Within vdW-DF3-opt2, B2Al2NP3 (space group C2, #5) is found to have a volume per atom of 13.4 Å^3/atom.
Within r2SCAN+rVV10, RbNdSe2 (space group R-3m, #166) is found to have a heat of formation of -2.02 eV/atom.